{"compound": "orthorhombic Sb2Se3", "space_group": "Pnma", "system": "interstitial Sb, in the growth that favours it most", "method": "r2SCAN+rVV10 with HSE06 band edges", "formation energy with Fermi level at valence band top (charge +3) [eV]": -0.49, "formation energy with Fermi level at valence band top (charge +2) [eV]": 0.19, "formation energy with Fermi level at valence band top (charge +1) [eV]": 0.67, "formation energy with Fermi level at valence band top (charge 0) [eV]": 1.84, "formation energy with Fermi level at valence band top (charge -1) [eV]": 2.61}